Calculated properties

r²SCAN run on Cs3Ca4F12 (#229) finished: absolute value of the nuclear quadrupole coupling constant of calcium = 1.07 MHz, position of the highest-frequency peak in the calcium NQR spectrum = 0.229 MHz, principal component of the electric field gradient at the fluorine site = 1.38 ×10²¹ V/m², F quadrupolar asymmetry parameter ηQ = 0.44
r2SCAN+rVV10 run on Li2ZrGeTe4 (P2/m) finished: absolute value of the nuclear quadrupole coupling constant of germanium = 8.85 MHz, position of the highest-frequency peak in the germanium NQR spectrum = 1.47 MHz
r2SCAN+rVV10 run on C17H17ClIN3O (#9) finished: absolute value of the nuclear quadrupole coupling constant of iodine = 35.4 MHz, position of the highest-frequency peak in the iodine NQR spectrum = 10.1 MHz, principal component of the electric field gradient at the chlorine site = 35.1 ×10²¹ V/m², Cl quadrupolar asymmetry parameter ηQ = 0.15, absolute value of the nuclear quadrupole coupling constant of chlorine = 69.3 MHz, position of the highest-frequency peak in the chlorine NQR spectrum = 34.8 MHz
r²SCAN run on CaMgCu (#189) finished: absolute value of the nuclear quadrupole coupling constant of magnesium = 2.50 MHz, position of the highest-frequency peak in the magnesium NQR spectrum = 0.695 MHz